First-principles data

AlAs2Ga5Sb4 [Cm] was studied in r2SCAN, where its mean distance from the Sb site to its 4 nearest neighbours equals 2.643 Å.